Simulation summary

Q: What does DFT-r2SCAN give for TiRuGa (space group No. 107)?
A: The formation energy from the elements is -0.59 eV/atom.

Q: What does WC give for Ag3Pd3Sn2 (space group No. 160) (+4.5% shear deformation between [0001] and [1-100])?
A: The computed energy gap is 0.00 eV.

Task: estimate the DFT-r2SCAN result for Ru4AuAl5 (space group No. 123).
Answer: PDOS(EF) of ruthenium 4d orbitals per eV per atom of Ru 1.05, PDOS(EF) of gold 5d orbitals per eV per atom of Au 0.066 and PDOS(EF) of aluminum 3p orbitals per eV per atom of Al 0.16

Q: What does DFT-r2SCAN give for MgRhGe (space group P4/nmm)?
A: The bulk modulus is 107 GPa.